With DFT-LDA, we obtain for MoPt2-type VNi2 a unit cell volume of 63.98 Å³ and a number of atoms in the cell of 6.

Calculations on antifluorite Mg2C with MACE-MPA-0 (machine-learned potential) yield a unit cell volume of 162.5 Å³, a number of atoms in the cell of 12 and a volume per atom of 13.54 Å³.

With r2SCAN meta-GGA, we obtain for La9Ni5O19 (Imma, orthorhombic) a unit cell volume (132 atoms) of 1737 Å³.

Calculations on W3Ge (Pm-3n) with N12 yield a unit cell volume of 121.2 Å³, a number of formula units Z of 2 and a volume per atom of 15.15 Å³.

Calculations on L12 FePd3 with r2SCAN meta-GGA yield a unit cell volume of 57.52 Å³, a number of atoms in the cell of 4 and a volume per atom of 14.38 Å³.

Calculations on Ca4Ir2Pt2AlGa (C2) with GGA-PBEsol yield a unit cell volume (20 atoms) of 406.3 Å³.

Calculations on C6H2F4O2 (P21/c, monoclinic) with rVV10 yield a unit cell volume of 291.2 Å³, a number of atoms in the cell of 28 and a volume per atom of 10.40 Å³.

Calculations on K3Sr2PdO6 (C2/m, monoclinic) with r2SCAN meta-GGA yield a unit cell volume (Z = 2) of 386.4 Å³.

With vdW-DF, we obtain for LaPt2Al2B (P4/mmm, tetragonal) a unit cell volume of 111.0 Å³ and a number of atoms in the cell of 6.

Calculations on Fe3Co3Ni4 (P4mm) with GGA-PBE yield a unit cell volume of 111.5 Å³ and a number of formula units Z of 1.

With PET-OMat-S (machine-learned potential), we obtain for Al2Ga3BN6 (P3m1, trigonal) a unit cell volume of 246.4 Å³, a number of formula units Z of 2 and a volume per atom of 10.27 Å³.

Calculations on TaSnS4 (P-6m2) with PBE+D3(BJ) yield a unit cell volume of 121.8 Å³ and a number of atoms in the cell of 6.